Computed values

| compound | symmetry | theory | result |
|---|---|---|---|
| Pu2GaBa3O9 | P-3m1 | r²SCAN | Pu atomic magnetic moment μ(Pu) 3.16 Bohr magnetons |
| Nb3GaBa4O12 | Im-3m | r²SCAN | Nb atomic magnetic moment μ(Nb) 0.32 Bohr magnetons |
| MgNbNi2 | Fm-3m | r²SCAN | Nb atomic magnetic moment μ(Nb) 0.09 Bohr magnetons; Ni atomic magnetic moment μ(Ni) 0.14 Bohr magnetons |
| NiBa3O5 | I4/mcm | r2SCAN+U | Ni atomic magnetic moment μ(Ni) 1.92 Bohr magnetons |
| CaPuO4 | R-3m | r²SCAN | Pu atomic magnetic moment μ(Pu) 1.94 Bohr magnetons |
| Ni4Co3Fe2 | C2/m | r²SCAN | Fe atomic magnetic moment μ(Fe) 3.03 Bohr magnetons |
| Pt14MnCr | P4/mmm | r²SCAN | Cr atomic magnetic moment μ(Cr) -3.05 Bohr magnetons; Mn atomic magnetic moment μ(Mn) 4.04 Bohr magnetons |
| AuPt9Rh2 | P4/mmm | r²SCAN | Rh atomic magnetic moment μ(Rh) 1.23 Bohr magnetons; Au atomic magnetic moment μ(Au) 0.09 Bohr magnetons |
| Ga3HfSc5 | P6_3/mcm | r²SCAN | Hf atomic magnetic moment μ(Hf) 0.50 Bohr magnetons; Ga atomic magnetic moment μ(Ga) -0.05 Bohr magnetons |
| Tl3AmS3 | P21/m | r2SCAN+rVV10 | Am atomic magnetic moment μ(Am) 5.86 Bohr magnetons |
| NiFe3P2 | Pmc2_1 | r²SCAN | Ni atomic magnetic moment μ(Ni) 0.28 Bohr magnetons |
| Pt8Ni2Nb | C2/m | r²SCAN | Nb atomic magnetic moment μ(Nb) -0.07 Bohr magnetons; Ni atomic magnetic moment μ(Ni) 0.97 Bohr magnetons |
| Y5Si2Te | I4/mcm | r²SCAN | Si atomic magnetic moment μ(Si) -0.04 Bohr magnetons |
| Ag2Ca3Ba2 | C2/m | r²SCAN | Ba atomic magnetic moment μ(Ba) 0.04 Bohr magnetons |
| UAm6O12 | R-3 | r²SCAN | U atomic magnetic moment μ(U) 0.94 Bohr magnetons; Am atomic magnetic moment μ(Am) 5.24 Bohr magnetons |
| PaY2Tl3S6 | C2/m | r2SCAN+rVV10 | Pa atomic magnetic moment μ(Pa) 0.96 Bohr magnetons |